[r2SCAN meta-GGA] AlCuSm [P-62m]: ratio of the second-largest to the largest principal plasma energy = 0.72, solar absorption efficiency of a flat surface = 43 %, luminous transmittance in daylight (200 nm film) = 0.00 %, Q_LSP (−ε′/ε″) at 555 nm = 0.03, 555 nm reflectivity = 54 %, difference in reflectivity between polarization directions at a wavelength of 555 nm = 3 points